NaRh2As2 (I4/mmm), element: Na / PET-MAD, harmonic, on a structure that the potential relaxed and DFT didn't / root-mean-square displacement of Na along one axis at 298 K by a learned potential: 0.172 Å